Ca3Pd6Sn2Pb [C2/m] by MACE-MPA-0 (machine-learned potential) → unit cell volume 512.5 Å³, number of formula units Z 2
Ca11ZrC24 [P-1] by r2SCAN meta-GGA → unit cell volume 1117 Å³, number of atoms in the cell 72
stannite Cu2ZnSiTe4 by DFT (PBE) → unit cell volume (Z = 2) 439.2 Å³, volume per atom 27.45 Å³
tetragonal ScSi2TaO8 [I-4m2] by SevenNet-0 (machine-learned potential) → unit cell volume (24 atoms) 255.6 Å³
tetragonal Ca3CTe [I4/mmm] by r2SCAN meta-GGA → unit cell volume (Z = 4) 578.2 Å³, volume per atom 28.91 Å³
Th2SeS5 [Pm] by r²SCAN+rVV10 → unit cell volume 210.7 Å³, number of formula units Z 1
rhombohedral VNbCN [R3m] by DFT (PBE) → unit cell volume (hexagonal axes, Z = 3) 120.8 Å³
trigonal V2Cr3Si [P-3m1] by r2SCAN meta-GGA → unit cell volume 303.4 Å³, number of formula units Z 4
orthorhombic PdAl [Pnma] by DFT (PBEsol) (remark: doubtful: it relaxed to a cell whose proportions differ from the given one's by over 8%) → unit cell volume (Z = 4) 116.7 Å³
WNb6 [I4/mmm] by PET-OMat-S (machine-learned potential) → unit cell volume 251.1 Å³, number of atoms in the cell 14
cubic W [Fd-3m] by DFT (PBEsol) → unit cell volume (24 atoms) 391.8 Å³
tetragonal CoPdSi [P4/nmm] by DFT (PBEsol) → unit cell volume (Z = 2) 74.14 Å³, volume per atom 12.36 Å³
tetragonal ordered Ta0.5Nb0.5B [P4/mmm] by DFT (PBEsol) → unit cell volume (4 atoms) 47.68 Å³
trigonal Pd2Cu7 [P-31m] by r2SCAN meta-GGA → unit cell volume (Z = 1) 111.1 Å³
AlSb [F-43m] by PET-MAD-S 1.6 (machine-learned potential) → unit cell volume (8 atoms) 236.5 Å³
hexagonal GdPdP [P63/mmc] by r2SCAN meta-GGA → unit cell volume (Z = 2) 115.2 Å³
Mg4CuPdGe2 [P-6m2] by r2SCAN meta-GGA → unit cell volume 141.4 Å³, number of atoms in the cell 8
tetragonal ZrMn2Zn3 [P4/mmm] by DFT (PBEsol) → unit cell volume 88.00 Å³, number of formula units Z 1, volume per atom 14.67 Å³
trigonal CdPbTeO6 [P312] by DFT (PBEsol) → unit cell volume 116.0 Å³, number of formula units Z 1, volume per atom 12.88 Å³
orthorhombic ordered CsSe0.5S0.5 [Imm2] by r2SCAN meta-GGA → unit cell volume (8 atoms) 368.7 Å³
tetragonal Mn2FeNi [P4mm] by PET-OMat-S (machine-learned potential) → unit cell volume 44.58 Å³, number of formula units Z 1
tetragonal BaIn2Se4 [I422] by MACE-MPA-0 (machine-learned potential) → unit cell volume (Z = 2) 459.9 Å³
monoclinic BiSbTe3 [P2/m] by SevenNet-l3i5+D3(BJ) (machine-learned potential) → unit cell volume (10 atoms) 325.0 Å³, volume per atom 32.50 Å³
rhombohedral RbPF6 [R-3] by r2SCAN meta-GGA → unit cell volume (hexagonal axes, 24 atoms) 340.3 Å³
trigonal NaUVO6 [P3] by r2SCAN meta-GGA → unit cell volume (9 atoms) 121.7 Å³
monoclinic BeSO4 [Pc] by DFT (PBE) → unit cell volume (Z = 2) 146.9 Å³
hexagonal Hf6GaSb2 [P-62m] by r2SCAN meta-GGA → unit cell volume (Z = 1) 189.8 Å³, volume per atom 21.09 Å³
cubic Hf3Si [Pm-3m] by DFT (PBEsol) → unit cell volume (4 atoms) 75.15 Å³, volume per atom 18.79 Å³
orthorhombic VMoIrCu [Pmmm] by DFT-LDA → unit cell volume 52.18 Å³, number of atoms in the cell 4
orthorhombic BaBe2S3 [Cmcm] by r2SCAN meta-GGA → unit cell volume 483.4 Å³, number of atoms in the cell 24
monoclinic Sn5C3Si2 [Cm] by DFT (PBEsol) → unit cell volume (Z = 2) 398.3 Å³
CdZn7Se8 [P3m1] by MACE-MPA-0 (machine-learned potential) → unit cell volume 392.3 Å³, number of formula units Z 1, volume per atom 24.52 Å³